Simulation summary

According to G₀W₀@r2SCAN, before the exciton, Ca2SnO4 in Pbam has a calculated E<sub>g</sub> (G0W0, no excitonic correction) of 5.18 eV. At the r2SCAN+rVV10 level, AgNa<sub>2</sub>RbBr<sub>4</sub> in Cmcm shows a Na NQCC (absolute value) of 0.941 MHz, a highest Na NQR frequency of 0.479 MHz, an electric field gradient V<sub>zz</sub> at Ag of 0.87 ×10²¹ V/m² and an asymmetry parameter η of the Ag EFG tensor of 0.19. According to r²SCAN, RhAsS in P213 has a Fröhlich polaron coupling constant for holes of 0.134, a hole polaron binding energy of 4.5 meV, a polaron effective mass m<sub>p</sub>* (holes) of 0.45 m_e and an average energy of the polar longitudinal-optic modes of 34 meV. At the r2SCAN+U, with PBEsol+U's ε∞ level, stibivanite-2O (VSb<sub>2</sub>O<sub>5</sub>) shows a top of the phonon spectrum at Γ with the LO–TO correction applied of 1019 cm⁻¹ and a static birefringence of 1.14.